Simulation summary

Calculations on AcAlBr₈Sn in I4̄ with optB86b-vdW yield a unit cell volume (22 atoms) of 723.6 Å³.